Simulation summary

Compound; Space group; Functional; Energy offset between the first and second valence bands [eV]
C9H10ClF2NPd; P-1; r²SCAN+rVV10; 0.01
HgRbSe; Pmm2; r²SCAN+rVV10; 0.00